compound	space group	theory	volume [Å³/atom]
GeNbSe6	C2/m	r2SCAN+rVV10	23.2
La5Sn2Bi	I4/mcm	r2SCAN	34.2